DFT results

EAM (force field) predicts that Ti6PdPt (space group Pm-3) (remark: without LO-TO splitting) has a top zone-centre optical mode of 410 cm⁻¹.